Ge2N3H [Cmc21] by G0W0@r²SCAN (with r²SCAN's spin-orbit coupling added) → calculated spin-orbit-corrected G0W0 minimum direct gap 5.22 eV, calculated minimum direct gap minus fundamental gap from G0W0 with spin-orbit coupling 0.18 eV
Ag2HgSiTeS3 [Cm] by G0W0@r²SCAN (with r²SCAN's spin-orbit coupling added) → calculated spin-orbit-corrected G0W0 minimum direct gap 1.40 eV, calculated minimum direct gap minus fundamental gap from G0W0 with spin-orbit coupling 0.20 eV
CsBC5 [P-6m2] by G0W0@r²SCAN (with r²SCAN's spin-orbit coupling added) → calculated spin-orbit-corrected G0W0 minimum direct gap 0.80 eV, calculated minimum direct gap minus fundamental gap from G0W0 with spin-orbit coupling 0.13 eV